Calculated properties

r²SCAN+SOC gives CuMnPtS4 [No. 74] a magnetic anisotropy constant of 0.74 MJ/m³ and a magnetic anisotropy energy of 0.56 meV per magnetic atom.